anti-Ruddlesden-Popper Ca4Sb2O [I4/mmm] by MACE-MPA-0 (machine-learned potential) -> conventional cell volume (Z = 2) 368.7 Å³
Ac1 In1 Si1 [Imma] by r2SCAN -> conventional cell volume 331.9 Å³, number of atoms in the cell 12
TiRuPtAl [I-4m2] by SOGGA11 -> conventional cell volume 117.1 Å³, number of atoms in the cell 8
B1 Ge1 Li1 O4 [I$\bar{4}$] by r2SCAN -> conventional cell volume (14 atoms) 138.3 Å³
Br6 Mg2 Ru1 [R$\bar{3}$] by r²SCAN+rVV10 -> conventional cell volume (hexagonal axes) 681.8 Å³, number of formula units Z 3
Au2 Pd3 Ti1 [Cmmm] by r²SCAN+rVV10 -> conventional cell volume (Z = 2) 185.7 Å³
Hf1 O6 Pb2 Ti1 [P4mm] by LDA+U -> conventional cell volume (10 atoms) 129.0 Å³
Mo1 Pd1 Pt1 [Imm2] by r2SCAN -> conventional cell volume 89.70 Å³, number of atoms in the cell 6
U4Pd3PtAu16 [P-43m] by PBEsol -> conventional cell volume (24 atoms) 445.9 Å³
Cu1 Mn1 Se1 Te1 [Cm] by MACE-MPA-0 (machine-learned potential) -> conventional cell volume 163.1 Å³, number of atoms in the cell 8
Li3Bi [P63/mmc] by PBEsol+D3(BJ) -> conventional cell volume (Z = 2) 154.4 Å³, volume per atom 19.30 Å³
Mn3 O16 P4 V1 [Pm] by r²SCAN+U -> conventional cell volume (Z = 1) 277.4 Å³
Hg2 Mg2 Se3 Te1 [Cm] by SevenNet-0 (machine-learned potential) -> conventional cell volume (16 atoms) 486.2 Å³
Ge1 O1 [Pnma] by r²SCAN+rVV10 -> conventional cell volume (8 atoms) 123.2 Å³
Al1 Bi1 Cd1 Se1 [R3m] by PBEsol -> conventional cell volume (hexagonal axes, 12 atoms) 359.6 Å³
Al2 As2 B1 P1 [P3m1] by PBEsol -> conventional cell volume (Z = 1) 114.1 Å³